DFT results

According to r2SCAN with HSE06 band edges, an Os3Au gate on a-SiO2 (remark: a learned potential made the glass; doubtful) has a hole barrier height of 4.701 eV.

According to r2SCAN with hybrid band edges, the 4H-SiC–a-Si0.8Ta0.2O1.8N0.2 interface (remark: a learned potential made the glass) has a valence band offset (barrier for holes from 4H-SiC into Si0.8Ta0.2O1.8N0.2) of 2.204 eV.

According to r2SCAN with HSE06 band edges, Re3Ir on amorphous SiO2 (remark: a learned potential made the glass; doubtful) has a hole barrier height of 4.754 eV.

At the r2SCAN with HSE06 band edges level, a Cd3Ni gate on a-Al2O3 (remark: a learned potential made the glass; doubtful) shows a hole barrier height of 4.567 eV.

At the r2SCAN with hybrid band edges level, the 4H-SiC–a-SiO1.71N0.19 interface (remark: a learned potential made the glass) shows a valence band offset (barrier for holes from 4H-SiC into SiO1.71N0.19) of 2.27 eV.

According to r2SCAN with HSE06 band edges, a Ti3Rh gate on a-Al2O3 (remark: a learned potential made the glass; doubtful) has a hole barrier height of 4.626 eV.

At the r2SCAN with HSE06 band edges level, a crystalline Nb3ScN4 gate on a-ZrO2, with 7 O/nm² at the interface (remark: a learned potential made the glass; doubtful) shows a hole barrier height of 3.169 eV.

When the interface of Si with Si3N4 (amorphous) is measured, the valence band offset is 1.5 eV (Si's edge is the higher, film, high-field injection and XPS). At the r2SCAN with HSE06 band edges level, the Si(111)–a-Si3N4 interface (remark: this method missed its lab check) shows a valence band offset (barrier for holes from Si into Si3N4) of 1.57 eV and a barrier from the valence band of Si to the conduction band of Si3N4 of 2.20 eV.